Simulation summary

RbLaSTe [R3m, rhombohedral] by DFT-r2SCAN (remark: without LO-TO splitting) -> maximum zone-center phonon frequency (no LO-TO splitting) 203 cm⁻¹
TiS2I2 [C2/m, monoclinic] by r²SCAN shifted to the HSE06 gap+SOC -> long-wavelength limit of the optical refractive index n_∞ 2.67, electronic contribution to the dielectric constant 7.12, index of refraction at 589 nm 2.77, Δn(λ → ∞) 0.245, birefringence value (Δn) at λ = 589 nm 0.381, energy at which direct absorption first reaches 1 per micrometre 1.50 eV
Ag(001) bonded to InTaO4(010) (wolframite type) by r²SCAN+rVV10 with HSE06 band edges -> n-type Schottky barrier height 2.09 eV
Fe2OsCl8 [P1, triclinic] by r²SCAN+U+rVV10 -> avg. spin mag. moment per Os (own + induced) 2 μB
Zr3TiNb2N6 [C2/m, monoclinic] by SevenNet-0 (machine-learned potential) -> S-wave velocity of the polycrystalline material 3.649 km/s, Debye characteristic temperature from elastic data 540.7 K
Zr2BeP [P21/m] by DFT-r2SCAN -> maximum ρλ over the transport axes 28.0 ×10⁻¹⁶ Ω m²
Co5Al6 [Immm, orthorhombic], uniaxial ε_[100] = +1.6%, ε_⊥ = 0 by MEAM (force field) -> E_strained − E_unstrained 2.852 meV atom⁻¹, tension-positive uniaxial stress 4.477 GPa
WCrP2 [Imm2, orthorhombic] by DFT-r2SCAN -> formation enthalpy -0.42 eV per atom